DFT results

Crystal	Space group	Theory	Result
stannite-type Cu2CdSiTe4	-	PBEsol	volume of the unit cell 437.8 Å³; number of formula units Z 2; volume per atom 27.36 Å³
Co1 Ni1 Pd3	Cm, #8	PBEsol	volume of the unit cell (Z = 2) 130.7 Å³
Ge2 Mo1 Sn1	Pmc21, #26	PBEsol	unit cell volume (8 atoms) 160.3 Å³; volume per atom 20.04 Å³
La2CuZn	R3m	rVV10	unit-cell volume (hexagonal axes, Z = 3) 319.5 Å³